* Bi4ZnO9 in P2/c: r²SCAN shifted to the HSE06 gap calculated energy difference ΔE (absorption onset minus band gap) 0.01 eV, direct absorption onset at α = 10 μm⁻¹ 2.64 eV, α at 589 nm (direct transitions only) 0.00 per μm, ideal solar cell efficiency for a 0.5 μm thick absorber with direct absorption only 14.1 %
* yttrium sulfide (Y₂S₃) in P2₁/m: DD-r²SCANH calculated bandgap energy 2.8 eV [experiment: Y2S3 (monoclinic, P21/m): band gap 2.58 eV]
* Hg9(AsO4)4 in R3c: r²SCAN shifted to the HSE06 gap ordinary-ray index of refraction at a wavelength of 589 nm 2.31, refractive index along the c axis at 589 nm 2.52
* In₂MgPd₂ in P4/mbm: r2SCAN magnitude of the Pd quadrupole coupling constant 53.7 MHz, max. NQR freq. (Pd) 14.7 MHz, In-site V_zz 6.55 ×10²¹ V/m², η_Q(In) 0.53, magnitude of the In quadrupole coupling constant 122 MHz, max. NQR freq. (In) 19.9 MHz